Computed values

L12 Ir3Nb was studied in DFT-r2SCAN, where its formation enthalpy equals -0.7 eV atom⁻¹.